Calculated properties

compound; functional; remark; vibrational entropy S_vib at 300 K [k_B per atom]; zero-point energy per atom [meV atom⁻¹]
amorphous Ta76Ni12Si12; r2SCAN; a learned potential made the glass; 4.40; 29.0
amorphous 76SiO2–24SrO (mol%); r2SCAN+rVV10; a learned potential made the glass; 2.02; 94.1
amorphous Zr48Ti21Ga16Al15 oxide; r2SCAN+rVV10; a learned potential made the glass; 2.10; 73.3
amorphous Fe73B22Mo5; r2SCAN; a learned potential made the glass; 2.92; 50.7
amorphous 44.4B2O3–14.3Al2O3–28.6MgO–12.7SiO2 (mol%); r2SCAN+rVV10; a learned potential made the glass; 1.59; 112
amorphous Si64H27N9 (2.388 g/cc); r2SCAN+rVV10; a learned potential made the glass; 1.82; 110
amorphous Si0.33Al0.28Mg0.23B0.16O0.665N0.59; r2SCAN+rVV10; a learned potential made the glass; 1.49; 102
amorphous Ge30Si30Se40; r2SCAN+rVV10; a learned potential made the glass; 3.98; 38.1
amorphous Si10Ge6Te49Se35; r2SCAN+rVV10; "a learned potential made the glass; the alloy has partly unmixed"; 5.38; 25.4
amorphous Hf0.87Zr0.13O1.825N0.117; r2SCAN+rVV10; a learned potential made the glass; 2.43; 67.7
amorphous P8Se92; r2SCAN+rVV10; a learned potential made the glass; 5.22; 26.5
amorphous Sb27Ge8Se57Te8; r2SCAN+rVV10; a learned potential made the glass; 5.33; 23.1